Computed values

Ta3ReB4 in Pmm2, No. 25 by DFT (PBE) → heat of formation -0.64 eV/atom